| Crystal | Symmetry | Theory | Valence-band effective DOS at 300 K [per cm³] | Separation of the two highest valence bands in the VBM spin channel [eV] | Energy separation between the spin-up and spin-down valence-band maxima [eV] |
|---|---|---|---|---|---|
| Y-114 | No. 9 | r2SCAN+U | 2.9e+20 | 0.01 | 0.12 |
| Cs4U3NpS12 | No. 229 | r2SCAN+rVV10 | 1.3e+20 | 0.00 | 0.02 |
| BaMn2Si2O7 | C2/c | r2SCAN+U | 4.7e+20 | 0.00 | 0.35 |
| Li2Co3F8 | C2/m | r2SCAN+U | 9.4e+20 | 0.03 | 0.74 |
| CaCmV2O6 | No. 7 | r2SCAN+U | 3.2e+20 | 0.00 | 1.45 |
| CaCu3Cr2Sb2O12 | No. 201 | r2SCAN+U | 1.2e+20 | 0.00 | 0.19 |